Calculated properties

Task: estimate the HSE06+D3 result for monoclinic HfTiS3Se (Pm, #6).
Answer: unit cell volume 130.5 Å³, number of formula units Z 1 and volume per atom 21.74 Å³

Task: estimate the r²SCAN result for SrCd3 (Cmcm).
Answer: unit cell volume 426.7 Å³ and number of formula units Z 4

Q: What does PET-OMAD-S (machine-learned potential) give for rhombohedral CaNiO3 (R-3c, #167)?
A: The unit cell volume (hexagonal axes) is 298.4 Å³, the number of formula units Z is 6 and the volume per atom is 9.946 Å³.

Task: estimate the SevenNet-0 (machine-learned potential) result for orthorhombic SnGe3O8 (Pmmm, #47).
Answer: unit cell volume 126.0 Å³ and number of formula units Z 1

Q: What does PBEsol give for tetragonal Ti2IrPtCu2Al2 (P-4m2, #115)?
A: The unit cell volume is 111.2 Å³, the number of atoms in the cell is 8 and the volume per atom is 13.90 Å³.

Q: What does SevenNet-0 (machine-learned potential) give for FeB-type manganese monoboride (Pnma, #62)?
A: The unit cell volume (8 atoms) is 66.68 Å³.

Q: What does r2SCAN0 give for monoclinic CsBa2SnS4Cl (P2_1/c, #14)?
A: The unit cell volume (Z = 4) is 1124 Å³ and the volume per atom is 31.21 Å³.

Q: What does PBEsol give for trigonal HgAs2O6 (P-31m, #162)?
A: The unit cell volume (Z = 1) is 104.5 Å³.

Task: estimate the r²SCAN result for rhombohedral CaLuSe2 (R-3m, #166).
Answer: unit cell volume (hexagonal axes, 12 atoms) 284.5 Å³

Q: What does PBEsol give for tetragonal ordered Sn0.5Ge0.5O2 (I-4m2, #119)?
A: The unit cell volume is 146.1 Å³, the number of atoms in the cell is 12 and the volume per atom is 12.17 Å³.

Q: What does OFR2 give for tetragonal AgLaZnIn2 (I-4m2, #119)?
A: The unit cell volume (Z = 2) is 232.9 Å³.

Task: estimate the PET-OMat-S (machine-learned potential) result for hexagonal barium nickelate (P6_3mc, #186).
Answer: unit cell volume (Z = 2) 136.2 Å³

Task: estimate the r²SCAN result for orthorhombic KTiON (Pbca, #61).
Answer: unit cell volume 1051 Å³ and number of atoms in the cell 64

Q: What does PET-MAD-S 1.6 (machine-learned potential) give for V2Pt3Ir3 (P-6m2)?
A: The unit cell volume (8 atoms) is 113.4 Å³ and the volume per atom is 14.17 Å³.

Task: estimate the HSE06 result for MoAl3 (P63/mmc).
Answer: unit cell volume 118.9 Å³ and number of atoms in the cell 8

Task: estimate the r2SCAN+SOC result for defect stannite cadmium indium telluride.
Answer: unit cell volume (14 atoms) 506.8 Å³

Task: estimate the r²SCAN result for rhombohedral La3GdHf4O14 (R-3m, #166).
Answer: unit cell volume (hexagonal axes, Z = 3) 922.7 Å³

Task: estimate the r2SCAN-L result for MgZrRhZn (F-43m).
Answer: unit cell volume (Z = 4) 271.2 Å³ and volume per atom 16.95 Å³

Task: estimate the PBEsol result for rhombohedral RbBe2BO3F2 (R32, #155).
Answer: unit cell volume (hexagonal axes) 339.4 Å³ and number of atoms in the cell 27

Q: What does r2SCAN+SOC give for Ca3SnPb2Se6 (C2/m)?
A: The unit cell volume is 660.2 Å³ and the number of atoms in the cell is 24.

Task: estimate the WC result for tetragonal MgSc2Zr (P4/mmm, #123).
Answer: unit cell volume (4 atoms) 91.43 Å³

Q: What does r²SCAN give for BaSr2AlO4F (I4/mcm)?
A: The unit cell volume is 533.9 Å³ and the number of atoms in the cell is 36.

Q: What does PBEsol give for orthorhombic Ca2Pd2Sn (Immm, #71)?
A: The unit cell volume is 222.8 Å³ and the number of atoms in the cell is 10.

Q: What does r2SCAN+rVV10 give for rhombohedral BaZr4Te8 (R-3m, #166)?
A: The unit cell volume (hexagonal axes, 39 atoms) is 1399 Å³.